tetragonal PtPd5V2 in I4/mmm, No. 139 | SevenNet-l3i5 (machine-learned potential) (remark: not the ground state) | cell volume V (Z = 2): 239.1 Å³
tetragonal NiW7 in I4/mmm, No. 139 | r²SCAN | cell volume V: 247.1 Å³ | number of atoms in the cell: 16 | volume per atom: 15.44 Å³